Simulation summary

Within r2SCAN, the (10-10) surface of YCo(CN)6 (P63/mmc) (ending in 2 N over Y) is found to have an E_surf of 0.67 J m⁻². Within r2SCAN, DyAuSn (P63mc) is found to have an imaginary part of the interband dielectric function at 0.5 eV of 0.69, an imaginary part of the interband dielectric function at 0.75 eV of 6.7, an imaginary part of the interband dielectric function at 1 eV of 19, an imaginary part of the interband dielectric function at 1.25 eV of 15, an imaginary part of the interband dielectric function at 1.5 eV of 14 and an imaginary part of the interband dielectric function at 2 eV of 31. ZrCu4ZnAl2 (P4/mmm) was studied in SG4, where its formation energy from the elements equals -0.23 eV atom⁻¹. Within PBEsol, MgZn4S3Te2 (Imm2) (remark: doubtful) is found to have a static k value of 9.9. Within r2SCAN, Hf5Te4 (I4/m) is found to have a formation energy from the elements of -0.72 eV atom⁻¹. Ba5Bi2O10 (Cc) was studied in r2SCAN (remark: signs depend on the cell's orientation), where its ionic contribution to the Pockels coefficient r42 equals 1.50 pm/V, its ionic contribution to the Pockels coefficient r51 equals -1.36 pm/V, its ionic contribution to the Pockels coefficient r53 equals 1.91 pm/V, its ionic contribution to the Pockels coefficient r31 equals 1.89 pm/V, its ionic contribution to the Pockels coefficient r11 equals -0.65 pm/V and its ionic contribution to the Pockels coefficient r62 equals -1.81 pm/V. Sr3Mg4Sn4 (Immm) was studied in r2SCAN, where its density of states at the Fermi energy including spin-orbit interaction equals 0.13 per eV per atom. Holes in orthorhombic perovskite yttrium indium oxide was studied in r2SCAN with spin–orbit coupling, where its (PF/τ)_max (300 K, abs(S) ≥ 100 μV/K) equals 6.3 ×10¹⁰ W/(m K² s). Within r2SCAN, NbNiCuAl (F-43m) is found to have an unscreened intraband plasma energy of 4.42 eV, an energy of the lowest plasmon mode of 16.03 eV, a solar absorptance of an opaque sample of 47 %, a daylight transmission at 10 nm thickness of 23 % and an absorptive part ε2 of the interband dielectric function averaged from 800 to 2500 nm of 22. Holes in La4Zr3O12 (P-1) was studied in r2SCAN with spin–orbit coupling (remark: The holes are so heavy that they may hop rather than move in bands, which the calculation assumes), where its S (300 K, doping 1e+18 cm⁻³) equals 746 μV K⁻¹, its S (300 K, doping 1e+19 cm⁻³) equals 548 μV K⁻¹, its S (300 K, doping 1e+20 cm⁻³) equals 351 μV K⁻¹ and its S (300 K, doping 1e+21 cm⁻³) equals 161 μV K⁻¹. Within MACE-MPA-0 (machine-learned potential), cobalt monoboride (Pnma) ((001) biaxial strain, ε = -1.6%) (remark: without LO-TO splitting) is found to have a highest optical phonon frequency at Γ of 702 cm⁻¹. Cd4STe3 (Pmn21) was studied in SOGGA (remark: doubtful), where its average electronic part of the relative permittivity equals 9.164 and its static refractive index n(0) averaged over directions equals 3.027. LiScPtAl (F-43m) was studied in r2SCAN, where its imaginary part of the interband dielectric function at 0.5 eV equals 19, its imaginary part of the interband dielectric function at 0.75 eV equals 7.0, its imaginary part of the interband dielectric function at 1 eV equals 4.0, its imaginary part of the interband dielectric function at 1.25 eV equals 2.8, its imaginary part of the interband dielectric function at 1.5 eV equals 2.2 and its imaginary part of the interband dielectric function at 2 eV equals 2.3. Within r2SCAN, Ba4SbTe2F (I4/mmm) is found to have a bulk modulus K of 27 GPa. non-crystalline Ge25In13Se62 was studied in r2SCAN+rVV10 (remark: a learned potential made the glass; its conductivities tend to be high), where its Cahill-Pohl minimum thermal conductivity at 300 K equals 0.32 W/mK, its Cahill-Pohl minimum thermal conductivity at high temperature equals 0.32 W/mK, its longitudinal speed of sound equals 2.58 km/s and its transverse speed of sound equals 1.42 km/s. Ni2CuAu (I-4m2) was studied in r2SCAN with spin–orbit coupling, where its spin-only magnetisation equals 0.30 T. Within B3LYP, Cu7PtP8N16 (I-4) is found to have a volume of 10.1 A^3/atom. An O monovacancy (V_O) in BiSnSbO6 (P312) was studied in HSE06 (remark: further charges may be stable), where its ε(0/2+) − Ev equals 1.63 eV, its Ec − ε(0/2+) equals 1.82 eV, its ε(2−/0) − Ev equals 3.02 eV and its Ec − ε(2−/0) equals 0.43 eV. CrB-type nickel monoboride ([010]–[100] shear strain: +3%) was studied in HSE06, where its lowest q = 0 optical phonon frequency ν_opt (minus sign if imaginary) equals 201.3 cm⁻¹. Electrons in the conduction band of GaGeSb (P-3m1) was studied in r2SCAN with spin–orbit coupling (remark: The undoped crystal's own electrons and holes change the coefficient by 10 μV/K or more up to 10²⁰ per cm³ at 300 K, up to 10²⁰ at 600 K and up to 10²⁰ at 900 K, and the second set's often at heavier doping and lower temperature too. Those values, of which some even have their sign reversed, hang on the overlap, and on giving electrons and holes the same relaxation time. r2SCAN can close a real gap), where its S (300 K, doping 1e+18 cm⁻³) equals 1 μV K⁻¹, its S (300 K, doping 1e+20 cm⁻³) equals -22 μV K⁻¹ and its S (300 K, doping 1e+21 cm⁻³) equals -20 μV K⁻¹. Within PBEsol, ZrSi2O6 (P-31m) is found to have a bulk modulus K of 257 GPa. InSiP (Imm2) was studied in r2SCAN+rVV10, where its κL along a at 300 K (BTE, r2SCAN) equals 37.03 W/mK, its b-axis lattice thermal conductivity at 300 K from the Boltzmann transport equation with r2SCAN equals 28.19 W/mK, its lattice thermal conductivity along [001] at 300 K obtained by solving the BTE with r2SCAN force constants equals 29.59 W/mK, its r2SCAN BTE mean free path Λ50 at 50% thermal conductivity accumulation at 300 K equals 449.1 nm, its κL (avg., isotopically pure, 300 K, r2SCAN-BTE) equals 31.84 W/mK and its four-phonon scattering fraction for heat-carrying modes at 300 K from the Boltzmann transport equation with r2SCAN equals 11.9 %. Sr2In2Ga (C2/m) was studied in r2SCAN, where its formation energy from the elements equals -0.56 eV atom⁻¹. CeRhIn5 (P4/mmm) was studied in B3LYP, where its total magnetic moment per atom equals 0.15 Bohr magnetons per atom.